Simulation summary

- RbClF (I4/mmm): r2SCAN+rVV10 net moment m per formula unit 0.00 μ_B
- Mn3HgS2Te2 (P3m1, #156): LAK (remark: not the ground state) total spin moment per formula unit 15.00 μB
- Fe3Ni2 (P4/mmm, #123): SCAN+rVV10 net moment m per formula unit 9.58 μ_B
- SrAlGe (P-6m2, #187): r²SCAN net moment 0.00 μB/formula unit
- YTiH6 (Fm-3m): r²SCAN (remark: another spin order may be lower) total spin moment per formula unit 1.00 μB
- CaNpP2 (R-3m, #166): r²SCAN total magnetic moment 0.00 μB per formula unit
- Zn2CoGaN (P4/mmm, #123): PBE magnetic moment per formula unit 0.47 μB
- Y5Sn4 (Pnma, #62): r²SCAN total spin moment 0.00 μB/formula unit
- Rb4NiO3 (R3): r²SCAN total magnetic moment 2.0 μB/formula unit
- Ba2VWO6 (Fm-3m, #225): HSE06 net moment 0.00 μB/formula unit
- HfTa2MoO6 (R3, #146): vdW-DF-cx net moment m per formula unit 0.00 μ_B
- Pd14AuAl (Amm2, #38): r²SCAN magnetic moment 3.46 μB/formula unit
- PtCo8 (I4/mmm, #139): GAM total magnetic moment per formula unit 14.86 μB
- Sr2CoScAsO3 (P4/nmm, #129): r²SCAN (remark: the magnetic order is undecided) net moment per formula unit 0.58 μB
- HfTa2AlC2 (P63/mmc, #194): r²SCAN magnetic moment 0.00 μB per formula unit
- LiMn3O2(BO3) (Pm): r2SCAN+U net moment m per formula unit 0.00 μ_B